{"compound": "YZn6Ga6", "space_group": "Immm", "method": "r2SCAN meta-GGA", "E_hull [meV atom⁻¹]": 91, "crystal binding energy relative to isolated atoms [eV atom⁻¹]": 2.42, "electronic DOS g(EF) [per eV per atom]": 0.26, "γ_bare [mJ/(mol K²)]": 8.1, "ρ [g/cm³]": 6.91}
{"compound": "CaSc2Cu4Si4", "space_group": "Immm", "method": "r2SCAN meta-GGA", "E_hull [meV atom⁻¹]": 6, "crystal binding energy relative to isolated atoms [eV atom⁻¹]": 4.61, "electronic DOS g(EF) [per eV per atom]": 0.28, "γ_bare [mJ/(mol K²)]": 7.4, "ρ [g/cm³]": 4.80}